DFT results

Calculations on the (10-4) surface of MgAg6Al3 (space group P2_1/m) with r²SCAN yield a work function φ of 4.29 eV.
Calculations on the (201) surface of Fe2CoB2 (space group P4/mbm) with r²SCAN yield a work function φ of 5.09 eV.
With r²SCAN, we obtain for the (100) surface of SmAuGa (space group Pnma) a work function φ of 2.54 eV.
Calculations on the (110) surface of Heusler ScCu2Al (8.7 Å film) with r²SCAN yield a work function φ of 3.90 eV.
Calculations on the (001) surface of ZrTa4Nb5 (space group P4/mmm) (outermost layer Nb, subsurface Ta) with r²SCAN yield a work function φ of 3.59 eV.
With r2SCAN+rVV10, we obtain for the (01-18) surface of Y4CuTe3 (space group R-3m) a work function φ of 3.14 eV.
Calculations on the (10-10) surface of Ta9Os8AuSn3Sb6 (space group P31m) with r²SCAN yield a work function φ of 4.35 eV.
With r²SCAN, we obtain for the (010) surface of Y4MgZn3 (space group Pmmm) (ending in Y2MgZn over Y2Zn2) a work function φ of 3.66 eV.
With r²SCAN, we obtain for the (01-18) surface of HfNb2C2 (space group R-3m) a work function φ of 3.59 eV.
Calculations on a vanadium substitutional on Zr in a sheet of Hf3Zr2Se10 (1 in 4) with r²SCAN yield a work function φ of 5.95 eV.
Calculations on the (20-1) surface of Y2Cr2Si2C (space group C2/m) (ending in half a plane of C over Y) with r²SCAN yield a work function φ of 3.04 eV.
With r²SCAN, we obtain for the (201) surface of Hf2Be2Tl (space group P4/mbm) a work function φ of 4.19 eV.
With r²SCAN, we obtain for the (010) surface of Ba3Ag5 (space group Cmcm) (11.6 Å film) a work function φ of 2.11 eV.
With GGA-PBEsol, we obtain for the (010) surface of ZrTi5C6 (space group C2/m) (9.3 Å film) a work function φ of 3.92 eV.
Calculations on the (110) surface of Co5GeSi4 (space group P4/m) (4.5 Å film) with BEEF-vdW yield a work function φ of 4.96 eV.
With r2SCAN+rVV10, we obtain for the (10-17) surface of Re2B3 (space group R-3m) a work function φ of 5.27 eV.
With r2SCAN+SOC, we obtain for the (100) surface of WSi2C3 (space group Imm2) (9.1 Å film) a work function φ of 4.76 eV.
With r2SCAN+rVV10, we obtain for the (001) surface of Zr3Te2 (space group I4/mmm) (outermost layer Te, subsurface Zr) a work function φ of 4.21 eV.
Calculations on the (112) surface of Fe7Al (space group I4/mmm) with r²SCAN yield a work function φ of 4.17 eV.
Calculations on the (100) surface of Pt7Cu (space group Fm-3m) (outermost layer Pt3Cu, subsurface 4 Pt) with r²SCAN yield a work function φ of 5.49 eV.
With r²SCAN, we obtain for the (131) surface of Y3Mg2Au3In (space group Amm2) (outermost layer half a layer of MgAu, subsurface 2 Au) a work function φ of 3.59 eV.
With r²SCAN, we obtain for the (010) surface of Sr2IrAuIn4 (space group Amm2) (11.2 Å film) a work function φ of 3.54 eV.
Calculations on the (100) surface of TaNbSn (space group I4mm) (7.0 Å film) with LDA yield a work function φ of 4.22 eV.
Calculations on a (001) film of Ti2TaNb8 (about 12 Å thick (on the ordered crystal's own axes), with Sc for the outermost Nb) with GGA-PBEsol yield a work function φ of 3.08 eV.